At the r2SCAN level, CsLi17Nb18O36 in P-3m1 shows a conventional cell volume (72 atoms) of 707.0 Å³ and a volume per atom of 9.820 Å³.

According to r2SCAN, Cu2VBr5 in I4/m has a conventional cell volume (16 atoms) of 384.3 Å³.

At the r2SCAN level, MgCs2SiTeSe3 in Cm shows a conventional cell volume (16 atoms) of 541.7 Å³ and a volume per atom of 33.86 Å³.

At the r2SCAN level, BeMoO3 in P21/c shows a conventional cell volume of 369.6 Å³, a number of formula units Z of 8 and a volume per atom of 9.240 Å³.

According to SevenNet-0 (machine-learned potential), CuInF4 in Cmmm has a conventional cell volume (12 atoms) of 176.0 Å³ and a volume per atom of 14.67 Å³.

According to r2SCAN, RbHfF5 in Cmce has a conventional cell volume of 835.5 Å³ and a number of formula units Z of 8.

According to PET-OMat-S (machine-learned potential), Rh3Cu6InSn2 in C2/m has a conventional cell volume (Z = 2) of 351.1 Å³.

According to PBEsol, LaY3Se4 in Pm-3m has a conventional cell volume (8 atoms) of 193.7 Å³.

At the vdW-DF2 level, Tl2Hg3Te4 in C2/c shows a conventional cell volume (Z = 4) of 1436 Å³.

According to SevenNet-l3i5 (machine-learned potential), Rb2MgSnTe4 in I-42m has a conventional cell volume (16 atoms) of 606.6 Å³ and a volume per atom of 37.91 Å³.

At the Stillinger-Weber (force field) level, Cd2SeTe in P3m1 shows a conventional cell volume of 122.9 Å³, a number of formula units Z of 1 and a volume per atom of 30.73 Å³.

According to r2SCAN+U, KBaTiOsO6 in P4/nmm has a conventional cell volume (20 atoms) of 249.6 Å³.